DFT results

| compound | space group | method | result |
|---|---|---|---|
| AuY<sub>6</sub>Se<sub>2</sub>S<sub>3</sub> | No. 12 | r2SCAN | cell volume V 549.6 Å³; number of atoms in the cell 24; volume per atom 22.90 Å³ |
| zircon-type samarium vanadate | - | PBE+U | cell volume V (Z = 4) 348.2 Å³ |
| Ir<sub>2</sub>PtPdNi<sub>4</sub>O<sub>16</sub> | No. 35 | r2SCAN | cell volume V (48 atoms) 484.3 Å³ |
| Rh5Zn | Cmmm | HSE06 | cell volume V 162.8 Å³; number of formula units Z 2 |
| VBeLi<sub>5</sub>SiO<sub>8</sub> | No. 111 | r2SCAN | cell volume V 149.8 Å³; number of formula units Z 1 |
| Na<sub>3</sub>Cl<sub>2</sub>I | No. 164 | PET-MAD-S 1.6 (machine-learned potential) | cell volume V (Z = 1) 152.9 Å³ |
| Pd2NiSi2 | P3m1 | PBEsol | cell volume V (10 atoms) 150.6 Å³ |
| platinum silicide (PtSi) | No. 198 | r2SCAN | cell volume V (Z = 4) 120.1 Å³; volume per atom 15.02 Å³ |
| hafnium titanium nitride (Hf<sub>3</sub>TiN<sub>4</sub>) | No. 166 | PBEsol | cell volume V (hexagonal axes) 263.0 Å³; number of formula units Z 3 |
| alpha-cristobalite beryllium fluoride | - | SevenNet-l3i5+D3(BJ) (machine-learned potential) | cell volume V 136.5 Å³; number of formula units Z 4 |
| La-Cu-Au compound LaCu<sub>2</sub>Au | No. 63 | HSE06 | cell volume V 330.2 Å³; number of atoms in the cell 16 |
| CrOHS | No. 109 | PBE | cell volume V (Z = 8) 398.7 Å³ |